Calculated properties

BiGeTe3 (P-31m), interstitial H, in the growth that favours it most by r2SCAN+rVV10 with HSE06 band edges → defect formation energy E^f for a mid-gap Fermi level 1.58 eV
GaNi$_4$Y$_4$ (C2/m) by mBEEF → electronic density of states near the Fermi level (within about 0.4 eV) 0.805 states/eV per atom
C$_{16}$H$_{17}$NO$_2$S (P2$_1$) by r2SCAN+rVV10 → S quadrupolar coupling constant C$_Q$ (absolute value) 5.99 MHz, highest NQR transition frequency for S 3.04 MHz
TiGeO$_4$ (I$\bar{4}$m2) by M08-HX → calculated min. direct gap 7.900 eV
Zr$_3$CO (R$\bar{3}$) by SevenNet-0 (machine-learned potential) → single-crystal elastic constant C44 42.09 GPa, isotropic Poisson ratio (VRH) 0.365, polycrystalline longitudinal sound velocity 5.654 km s⁻¹, polycrystalline transverse sound velocity 2.608 km s⁻¹, θ$_D$^el 353.7 K
Y$_4$As$_3$Sb (Cmmm), in the Sc$_4$As$_3$Sb lattice by DFT-LDA → electronic density of states near the Fermi level (within about 0.2 eV) 0.137 states/eV per atom
In$_3$Tl$_4$NaBr$_8$ (R$\bar{3}$m) by HSE06 hybrid DFT → calculated energy gap 1.97 eV
Be3Mn4Si3O12S (P-43n) by HSE06 hybrid DFT → calculated energy gap 4.74 eV
Ag$_3$CsF$_9$ (P6/mmm) by r2SCAN meta-GGA → total magnetic moment per atom 0.00 μ_B/atom
SrCaPt2Ge6 (Amm2) by DFT (PBEsol) → formation enthalpy -0.64 eV atom⁻¹
InAu$_2$Mg$_3$ (P4/mmm) by r2SCAN meta-GGA → Re(ε) at 633 nm -28, imaginary part of the relative permittivity at 633 nm 9.1
InAu$_8$Ag$_2$ (C2/m) by r2SCAN meta-GGA → calculated band gap in the presence of spin-orbit coupling 0.00 eV
V$_3$Sr$_2$O$_9$ (Cc) by r2SCAN+U and HSE06 (remark: signs depend on the cell's orientation) → piezoelectric strain constant d11 0.0 pC/N, piezoelectric strain constant d12 0.7 pC/N, piezoelectric strain constant d13 -3.2 pC/N, piezoelectric strain constant d15 -4.4 pC/N, piezoelectric strain constant d24 -0.2 pC/N, piezoelectric strain constant d26 0.6 pC/N
Zn2VO4 (Imma) by r2SCAN+U and HSE06 → highest longitudinal-optic (LO) polar mode frequency 786 1/cm
Nb4Ni2N (Fd-3m) by r2SCAN meta-GGA → ω$_p$ 2.02 eV, Fermi velocity v$_F$ (rms) 1.97 ×10⁵ m/s, ρ$_{0λ}$ product 25.8 ×10⁻¹⁶ Ω m²
cubic Mg$_2$Si, neutral silicon vacancy ($\mathrm{V_{Si}}$), Si-rich by r2SCAN meta-GGA → defect formation energy (no ionic relaxation) 2.65 eV, change in total magnetic moment 0.0 μB